Computed values

Formula & Space group & Functional & Result \\
\hline
SrCaMnTiO₆ & No. 7 & r2SCAN & cell volume 221.4 Å³; number of atoms in the cell 20; volume per atom 11.07 Å³ \\
CaRu₂Ge₂ & No. 70 & PBE & cell volume 792.8 Å³; number of formula units Z 8 \\
ScTiB₄ & No. 191 & r2SCAN & cell volume (6 atoms) 55.44 Å³ \\
ordered chalcopyrite ZnSnP₂ & - & r2SCAN & cell volume 361.0 Å³; number of atoms in the cell 16 \\